{"compound": "La2CH", "space_group": "#166", "method": "r²SCAN", "ξ_0 (clean limit) [nm]": 504, "London magnetic penetration depth of the defect-free crystal from r2SCAN [nm]": 70, "r2SCAN-calculated λ × mean-squared phonon energy [meV²]": 336, "ω_log (r2SCAN) [meV]": 16.9}
{"compound": "Pd6PbSe2", "space_group": "#107", "method": "PBEsol", "ξ_0 (clean limit) [nm]": 1624, "electron–phonon coupling constant times mean square phonon energy [meV²]": 57, "London magnetic penetration depth of the defect-free crystal [nm]": 85, "logarithmic average phonon frequency ω_log [meV]": 8.4}
{"compound": "michenerite (BiPdTe)", "method": "PBEsol", "ξ_0 (clean limit) [nm]": 3056, "electron–phonon coupling constant times mean square phonon energy [meV²]": 53, "London magnetic penetration depth of the defect-free crystal [nm]": 63, "logarithmic average phonon frequency ω_log [meV]": 9.3}
{"compound": "Zr2PdH2", "space_group": "#139", "method": "PBEsol", "ξ_0 (clean limit) [nm]": 173, "electron–phonon coupling constant times mean square phonon energy [meV²]": 902, "spread of SC gap Δ(k) over the FS [%]": 47, "London magnetic penetration depth of the defect-free crystal [nm]": 51, "logarithmic average phonon frequency ω_log [meV]": 12.6}
{"compound": "AuCd-type MoPt", "method": "PBEsol", "ξ_0 (clean limit) [nm]": 232, "electron–phonon coupling constant times mean square phonon energy [meV²]": 230, "spread of SC gap Δ(k) over the FS [%]": 49, "London magnetic penetration depth of the defect-free crystal [nm]": 47, "logarithmic average phonon frequency ω_log [meV]": 19.5}